Simulation summary

At the r2SCAN+rVV10 level, InTeS (P21/c) shows a cell volume (Z = 4) of 331.3 Å³.
At the DFT (r2SCAN) level, GaHfN2 (P3m1) shows a cell volume of 921.6 Å³, a number of atoms in the cell of 80 and a volume per atom of 11.52 Å³.
According to DFT (r2SCAN), Nb3GeC (Cmcm) has a cell volume of 295.2 Å³ and a number of atoms in the cell of 20.
At the r2SCAN+rVV10 level, KAgC2 (potassium silver carbide) (P4/mmm) shows a cell volume (Z = 1) of 93.08 Å³ and a volume per atom of 23.27 Å³.